{"formula": "NaHSe", "sg": "P21/m", "xc": "GGA-PBEsol", "min. optical phonon freq. at Γ (imag. as negative) [cm-1]": 47.82, "mean high-frequency relative permittivity": 4.094, "zero-frequency electronic refractive index (directional average)": 2.023}
{"formula": "AgAuBaSr", "sg": "F-43m", "xc": "PET-OMat-S (machine-learned potential)", "min. optical phonon freq. at Γ (imag. as negative) [cm-1]": 40.61}
{"formula": "Cu2SnS3", "sg": "Cc", "case": "+0.5% uniaxial strain along [001]", "xc": "r²SCAN", "min. optical phonon freq. at Γ (imag. as negative) [cm-1]": 57.73}
{"formula": "eta-AuSn4", "sg": "Ccce", "case": "uniaxial strain ε = -1.6% along [001]", "xc": "GGA-PBEsol", "min. optical phonon freq. at Γ (imag. as negative) [cm-1]": 32.45}
{"formula": "scheelite-type barium molybdate", "sg": "I4_1/a", "case": "(001) plane strained biaxially by -1.5%", "xc": "GGA-PBEsol", "min. optical phonon freq. at Γ (imag. as negative) [cm-1]": 71.88, "mean high-frequency relative permittivity": 3.695, "zero-frequency electronic refractive index (directional average)": 1.922, "birefringence (n_e − n_o)": -0.004}
{"formula": "scandium niobate", "sg": "Cmc2_1", "case": "+2.4% (001) biaxial strain, out-of-plane dimension fixed", "xc": "HSE", "min. optical phonon freq. at Γ (imag. as negative) [cm-1]": 53.10}
{"formula": "O6Sr3Y2", "sg": "I4/mmm", "case": "same cell size and shape as Sr3Sc2O6", "xc": "r²SCAN", "min. optical phonon freq. at Γ (imag. as negative) [cm-1]": -93.47, "mean high-frequency relative permittivity": 3.743, "zero-frequency electronic refractive index (directional average)": 1.935, "birefringence (n_e − n_o)": 0.019}
{"formula": "TiIn4N5", "sg": "I-4m2", "xc": "HSE", "remark": "doubtful: a missing or small moment may come from starting with too little spin, or none", "min. optical phonon freq. at Γ (imag. as negative) [cm-1]": 74.55}
{"formula": "InNiSn", "sg": "Ima2", "case": "same cell size and shape as AgInSn", "xc": "GGA-PBEsol", "min. optical phonon freq. at Γ (imag. as negative) [cm-1]": 39.57}
{"formula": "ordered BaZr0.5Ti0.5Se3", "sg": "Fm-3m", "xc": "BLYP", "min. optical phonon freq. at Γ (imag. as negative) [cm-1]": -66.35}
{"formula": "Ag2CuIn", "sg": "I4/mmm", "xc": "GGA-PBEsol", "min. optical phonon freq. at Γ (imag. as negative) [cm-1]": 85.80}
{"formula": "CsLiNiF6", "sg": "P312", "case": "on the lattice of CsLiPdF6", "xc": "SOGGA", "min. optical phonon freq. at Γ (imag. as negative) [cm-1]": 45.73}
{"formula": "O6Sn2Zr", "sg": "P-31m", "xc": "LDA+U", "min. optical phonon freq. at Γ (imag. as negative) [cm-1]": 85.23}
{"formula": "Al3BNP3", "sg": "Cm", "xc": "r²SCAN", "min. optical phonon freq. at Γ (imag. as negative) [cm-1]": 120.7}
{"formula": "In4Sb3Se", "sg": "Pmm2", "xc": "SevenNet-l3i5 (machine-learned potential)", "min. optical phonon freq. at Γ (imag. as negative) [cm-1]": -27.60}
{"formula": "Cu2LuO2S2Sc", "sg": "P4mm", "xc": "MACE-MPA-0 (machine-learned potential)", "min. optical phonon freq. at Γ (imag. as negative) [cm-1]": 15.08}